First-principles data

r²SCAN+rVV10 run on C14H16N2O8Zn (space group P-1), (010) surface, ending in half a plane of H over O and CH, from the bulk band edges finished: surface ionization energy = 6.97 eV
r²SCAN+rVV10 run on Cs3Ce2AcSe6 (space group C2/m) finished: electrons per atom (filled shells, Ac 5f) = 0.4, band centre from the valence band top (filled shells, Ac 5f) = -2.26 eV, electrons per atom (filled shells, Se 4p) = 4.8, band centre from the valence band top (filled shells, Se 4p) = -2.47 eV
r2SCAN meta-GGA run on CrNb2Te4 (space group #12) finished: field gradient Vzz (Cr) = -3.88 ×10²¹ V/m², field gradient's asymmetry (Cr) = 0.28, quadrupole coupling size (Cr) = 14.1 MHz, highest NQR line (Cr) = 7.12 MHz, field gradient Vzz (Nb) = -3.22 ×10²¹ V/m², field gradient's asymmetry (Nb) = 0.19
r2SCAN meta-GGA run on Ti3Ni2Ga4 (space group #12) finished: mean Bader charge (Ti) = 1.26 e, mean Bader charge (Ni) = -0.87 e, mean Bader charge (Ga) = -0.51 e
HSE06 hybrid DFT run on SrBi2HfSO5 (space group P1) finished: calculated band gap = 3.28 eV
r²SCAN+rVV10 run on La3MnGaSe7 (space group P63) finished: field gradient Vzz (La) = 8.48 ×10²¹ V/m², field gradient's asymmetry (La) = 0.93, quadrupole coupling size (La) = 42.2 MHz, highest NQR line (La) = 8.21 MHz, field gradient Vzz (Mn) = -0.37 ×10²¹ V/m², field gradient's asymmetry (Mn) = 0.00
r²SCAN+rVV10 run on Rb3AgNp2S6 (space group C2/m) finished: electron mass (along b) = 7.0 m_e, electron mass (along a) = 14 m_e
r²SCAN+rVV10 run on SrPdBi (space group #187) finished: energy of formation = -0.81 eV per atom